Computed values

- CdIn4As4S (space group R3m): r2SCAN+rVV10 ΔH_f -0.43 eV/atom
- CsCdUI6 (space group P312, no. 149): r2SCAN+U ΔH_f -1.20 eV/atom